* Ca3SbBO3 (P63/mmc): DFT (r2SCAN) specific isochoric heat capacity cv at T = 298 K 0.510 J/g·K
* RbBiTe2 (R-3m, no. 166): r2SCAN+rVV10 specific isochoric heat capacity cv at T = 298 K 0.179 J/g·K
* AlWO4 (C2/m, no. 12): r2SCAN+U specific isochoric heat capacity cv at T = 298 K 0.372 J/g·K
* LiSr2NH2 (Pnma): DFT (r2SCAN) specific isochoric heat capacity cv at T = 298 K 0.548 J/g·K